{"formula": "L12 Pb₃Na", "xc": "r2SCAN", "unit cell volume (Z = 1) [Å³]": 116.8}
{"formula": "CuCo₂Y₅", "sg": "No. 140", "xc": "r2SCAN", "unit cell volume (Z = 4) [Å³]": 753.0}